{"formula": "β-strontium monoaluminate", "sg": "P63, No. 173", "case": "Al-site Cr, 6c position, (x, y, z) = (0.02, 0.34, 0.31)", "xc": "r²SCAN with HSE06 band edges", "unpaired electrons (charge +3)": 0.00, "unpaired electrons (charge +2)": 1, "unpaired electrons (charge +1)": 2, "unpaired electrons (charge 0)": 3, "unpaired electrons (charge -1)": 4, "unpaired electrons (charge -2)": 5}
{"formula": "antiperovskite Ca3BiN", "sg": "Pm-3m", "case": "C on Bi's site", "xc": "r²SCAN with HSE06 band edges", "unpaired electrons (charge 0)": 1, "unpaired electrons (charge -1)": 0.00}
{"formula": "Ta2Pd3Se8", "sg": "Pbam", "case": "As on Se's site, site 4g at 0.03 0.84 0", "xc": "r²SCAN with HSE06 band edges", "unpaired electrons (charge 0)": 1, "unpaired electrons (charge -1)": 0.00}
{"formula": "Sr2NO6H3", "sg": "P-62m, No. 189", "case": "Sr-site Li", "xc": "r²SCAN with HSE06 band edges", "remark": "further charges may be stable", "unpaired electrons (charge 0)": 1, "unpaired electrons (charge -1)": 0.00}
{"formula": "ErNaS2", "sg": "R-3m, No. 166", "case": "S self-interstitial", "xc": "r²SCAN with HSE06 band edges", "unpaired electrons (charge +2)": 0.00, "unpaired electrons (charge +1)": 1, "unpaired electrons (charge 0)": 0.00, "unpaired electrons (charge -2)": 0.00}
{"formula": "Au2BaP4", "sg": "Fddd, No. 70", "case": "P-site C", "xc": "r²SCAN with HSE06 band edges", "unpaired electrons (charge +1)": 0.00, "unpaired electrons (charge 0)": 1, "unpaired electrons (charge -1)": 0.00}
{"formula": "YTbRb2O4", "sg": "P-3m1, No. 164", "case": "O-site F, Wyckoff 2d, x = 1/3, y = 2/3, z = 0.91", "xc": "r²SCAN with HSE06 band edges", "remark": "further charges may be stable", "unpaired electrons (charge +1)": 0.00, "unpaired electrons (charge 0)": 1}
{"formula": "GaInBa2O5", "sg": "Imma, No. 74", "case": "O vacancy, on the 8g position, fractional coordinates 0.25, 0.01, 0.25", "xc": "r²SCAN with HSE06 band edges", "remark": "further charges may be stable", "unpaired electrons (charge +2)": 0.00, "unpaired electrons (charge +1)": 1, "unpaired electrons (charge 0)": 0.00}